Simulation summary

At the DFT-r2SCAN level, Y2CoAuAl4 in Amm2 shows an interband ε2 at 0.5 eV of 35, an interband ε2 at 0.75 eV of 24, an interband ε2 at 1 eV of 17, an interband ε2 at 1.25 eV of 22, an interband ε2 at 1.5 eV of 29 and an interband ε2 at 2 eV of 23. At the DFT-r2SCAN level, AgGaMg₁₄ in Amm2 shows a N(EF) of 0.36 per eV per atom.